DFT (LDA) run on CrBeP4 [P2/m, no. 10] finished: absorption length at 30.4 nm (TDDFT) = 136.2 nm, absorption length at 58.4 nm (TDDFT) = 18.7 nm, 30.4 nm reflectivity calculated with time-dependent DFT = 0.28 %, 58.4 nm reflectivity calculated with time-dependent DFT = 25.3 %, absorption length ratio L_abs(30.4 nm)/L_abs(58.4 nm) = 7.3
DFT-PBEsol run on Nb2TaCN2 [P3m1, no. 156] (remark: without LO-TO splitting) finished: highest-frequency Γ mode without LO–TO splitting = 684 cm-1
optB88-vdW run on InGaO2, ultrathin sheet, two layers, parallel, O over O finished: interlayer binding energy Eb of the two sheets = 0.300 J/m2
DFT-r2SCAN run on Tl2CdThSe4 [P2/m, no. 10] (remark: without LO-TO splitting) finished: highest-frequency Γ mode without LO–TO splitting = 177 cm-1
r²SCAN+rVV10 run on GeSb2SeTe3, ultrathin sheet, +1% uniaxial strain along a shortest lattice vector finished: computed energy band gap = 0.79 eV
DFT-r2SCAN run on SrRu2O6 [P-31m, no. 162] finished: mass density = 5.17 g/cm^3, energy relative to competing phases = -58 meV atom⁻¹, cohesive energy (E_coh) = 5.16 eV per atom
DFT-PBEsol run on Ba3Ga3Si2AsO14 [P321] finished: mass density = 5.22 g/cm^3
DFT-r2SCAN run on Hg2Nb2O6Se [C2, no. 5] finished: volume per atom = 14.8 Å³/atom
SevenNet-0+D3(BJ) (machine-learned potential) run on δ-GaSe [P63mc, no. 186], ultrathin sheet, 1 layer finished: cleavage energy = 0.31 J/m2
PET-MAD-S 1.6 (machine-learned potential) run on TaNbB2 [P-6m2] finished: G_VRH = 96.66 GPa, polycrystalline Young's modulus (Hill) = 244.7 GPa, elastic stiffness c11 = 259.7 GPa, elastic stiffness c12 = 155.4 GPa, elastic stiffness c13 = 58.50 GPa, elastic stiffness c33 = 526.1 GPa
DFT-r2SCAN run on TiGeO4 [Cmcm, no. 63] finished: E_form = -2.43 eV per atom
DFT-r2SCAN run on K3PrS3 [R3c] finished: volume per atom = 28.0 Å³/atom
DFT-PBE run on La2Ir [I4/mcm, no. 140] finished: mass density = 9.19 g/cm^3, energy relative to competing phases = 113 meV atom⁻¹, cohesive energy (E_coh) = 5.76 eV per atom, DOS(EF) = 1.47 per eV per atom
DFT-r2SCAN run on NaTl4ScO4 [I-4, no. 82] finished: net magnetic moment μ = 0.00 Bohr magnetons per atom
r²SCAN, from the Fermi surface run on Sr2InN [Cmcm, no. 63] finished: ⟨ωp⟩ = 2.55 eV
r²SCAN+U run on tetragonal perovskite PbVO3, neutral oxygen-site vacancy, O-rich finished: ΔEf = 4.47 eV
DFT-r2SCAN run on TlAlSSe [R3m, no. 160] (remark: doubtful: it includes the strain energy of another functional's geometry) finished: E_form = -0.85 eV per atom
BLYP run on Ta2RuCu [I4/mmm, no. 139] finished: density of states N(E) averaged over approximately EF ± 0.2 eV = 0.777 states/eV per atom, Fermi velocity averaged over the Fermi surface = 4.377 10⁵ m/s
DFT-r2SCAN run on CuTl2 [I4/mcm, no. 140] finished: mass density = 11.85 g/cm^3, energy relative to competing phases = 190 meV atom⁻¹, cohesive energy (E_coh) = 2.50 eV per atom, DOS(EF) = 0.40 per eV per atom
r²SCAN+rVV10 run on RbBeAs [P63/mmc] finished: m*_DOS,e = 0.923 m₀, smallest principal value of the conduction-band effective mass tensor = 0.344 m₀, heaviest principal electron mass = 0.513 m₀, splitting between the lowest and next conduction bands at the conduction band minimum = 1.31 eV, valence-band DOS effective mass = 1.559 m₀, lowest hole effective mass in any crystal direction = 0.362 m₀
r²SCAN+U+rVV10 run on CsCrCl3 [Cmcm] finished: mass density = 3.54 g/cm^3, energy relative to competing phases = 13 meV atom⁻¹
r²SCAN+U run on Ba2MnTcO6 [P-3m1, no. 164] finished: volume per atom = 14.4 Å³/atom
DFT-r2SCAN run on Ba3Ga5Si [P-6m2] finished: mass density = 5.16 g/cm^3, cohesive energy (E_coh) = 3.34 eV per atom, DOS(EF) = 0.55 per eV per atom
r²SCAN run on CdTe–ZnTe alloy (50% ZnTe) doped with Li to 10^17.25 cm⁻³ and grown at 620 °C at anion share 1 finished: log₁₀ of the valence-band hole concentration in cm⁻³ = 18.27, acceptor energy level = 0.0472 eV, decimal logarithm of the compensation charge density in cm⁻³ = 12.73, μ − μ_sat = -0.831 eV
DFT-r2SCAN run on KNi2TeSe [I4mm, no. 107] finished: mass density = 5.47 g/cm^3, energy relative to competing phases = 29 meV atom⁻¹, cohesive energy (E_coh) = 3.54 eV per atom, DOS(EF) = 0.44 per eV per atom
the RPA on formation and cohesion (on PBEsol's orbitals) run on ScNbN2 [P63/mmc, no. 194] finished: RPA formation energy = -1.75 eV per atom
DFT-r2SCAN run on LiGa3 [I4/mmm], no spin finished: volume per atom = 16.1 Å³/atom
DFT-HSE06 run on Rb3TaS4 [I-43m, no. 217] finished: computed Eg (direct) = 3.56 eV
DD-r²SCANH with spin-orbit coupling run on Na2PdH4 [P4/mmm, no. 123] finished: energy by which the lowest direct gap exceeds the band gap with the DD-r2SCANH functional = 0.48 eV
DFT-r2SCAN run on SiCF2 [P3m1, no. 156] finished: computed energy band gap = 2.15 eV
r²SCAN+rVV10 run on Lu2CI2 [P-3m1, no. 164] finished: E_form = -1.17 eV per atom
r²SCAN+rVV10 run on Cs2ZnSiTe4 [Imm2] finished: E_form = -0.76 eV per atom